Computed values

| Formula | Space group | System | Method | Formation energy [eV/atom] |
|---|---|---|---|---|
| Sc2CoC3 | Amm2, #38 | - | DFT-r2SCAN | -0.46 |
| BiCuPd2O6 | Cmmm, #65 | - | r2SCAN+rVV10 | -0.76 |
| LiSrBi | Pnma, #62 | - | r2SCAN+rVV10 | -1.01 |
| LiRa3Au | P-6m2, #187 | - | DFT-r2SCAN | -0.30 |
| Be2Ga2O5 | C2/c, #15 | - | DFT-r2SCAN | -2.38 |
| Hf2TaC3 | P-3m1, #164 | - | optB86b-vdW | -0.98 |
| YPd3H | Pm-3m, #221 | - | DFT-r2SCAN | -0.70 |
| Sr2Pd2Cd | Immm, #71 | - | DFT-r2SCAN | -0.61 |
| ScPd2Sn | P63/mmc | no spin | DFT-r2SCAN | -0.83 |
| Pd7TlB | F-43m, #216 | - | DFT-r2SCAN | -0.23 |
| Rb3AuPb2Sn2 | Pmmn | - | r2SCAN+rVV10 | -0.36 |
| Sc16O21 | P-1, #2 | no spin | DFT-r2SCAN | -3.61 |